Compound, Symmetry, Method, Result
ZnMg₂Si, Amm2, r2SCAN, imaginary part of the interband dielectric function at 0.5 eV 14; imaginary part of the interband dielectric function at 0.75 eV 10; imaginary part of the interband dielectric function at 1 eV 9.2; imaginary part of the interband dielectric function at 1.25 eV 7.9; imaginary part of the interband dielectric function at 1.5 eV 8.4; imaginary part of the interband dielectric function at 2 eV 21
Pa2ZnAl3, P63/mmc, r2SCAN, DOS(EF) 0.82 per eV per atom
Mg6AgZn2, P-3m1, r2SCAN, elastic stiffness constant C11 92.8 GPa; elastic stiffness constant C12 41.9 GPa; elastic stiffness constant C13 19.7 GPa; elastic stiffness constant C33 116 GPa; elastic stiffness constant C44 15.4 GPa; elastic stiffness constant C14 -15.0 GPa
NbUBaO₆, P-31c, r²SCAN+U, absolute local spin moment on U including SOC 0.83 μB; net spin magnetic moment including spin–orbit interaction 0.93 μB per formula unit